First-principles data

F4RhTl [No. 15] was studied in DFT-r2SCAN, where its bulk over shear modulus equals 2.45, its longitudinal sound speed equals 3.24 km/s, its transverse sound speed equals 1.67 km/s, its mean sound speed equals 1.87 km/s, its Debye temperature equals 226 K and its minimum lattice thermal conductivity equals 0.61 W/(m K).
Within DFT-HSE06, the (100) face of Pd3W [No. 59] (9.0 Å film) is found to have a calculated band gap of 0.00 eV.
the Cu(001)/Sr-terminated SrHfO3(101) interface was studied in r²SCAN+rVV10 (remark: this method failed a lab check: a work of adhesion's change between two substrates), where its work of separation equals 1.02 J/m², its work of adhesion (at most twice the metal's surface energy) equals 1.02 J/m² and its contact angle equals 120 degrees.
The (101) face of MoRb2S4 [No. 62] (terminated by 2 S over Rb, from the bulk band edges) was studied in DFT-HSE06, where its surface electron affinity equals 3.65 eV.